Calculated properties

C2/m CuAl(10-1) on C2/c Y2SiO5(11-1) by r2SCAN+rVV10 -> shortest distance across 1.83 Å, interface dipole 2.50 eV
I-4 Zr3Te (110)/P-3m1 MgO2H2 (0001) interface by r2SCAN+rVV10 -> shortest distance across 1.99 Å, interface dipole 2.63 eV
P63/mmc Ti(10-10) on Pbam PbZrO3(011) by r2SCAN+rVV10 -> shortest distance across 1.80 Å, interface dipole 0.155 eV
Fm-3m ZrN (100)/Fm-3m KF (100) interface by r2SCAN+rVV10 -> shortest distance across 2.35 Å, interface dipole 2.34 eV
Pm-3m CuAu3(110) on F-43m BeTe(110) by r2SCAN+rVV10 -> shortest distance across 2.40 Å, interface dipole 0.272 eV
I-4 ZnAl2Se4 (100)/I-4 Cu2ZnSnS4 (100) interface, lattice match 2 by r2SCAN+rVV10 -> shortest distance across 2.18 Å
Fm-3m Au(111) on Pbca ZnAs(100) by r2SCAN+rVV10 -> shortest distance across 2.44 Å, interface dipole 0.201 eV
Cmcm YGe (111)/R-3m Ba3Nb2O8 (01-15) interface by r2SCAN+rVV10 -> shortest distance across 2.07 Å, interface dipole 0.740 eV